Computed values

* orthorhombic barium bromide: revPBE conventional cell volume 458.2 Å³, number of atoms in the cell 12, volume per atom 38.18 Å³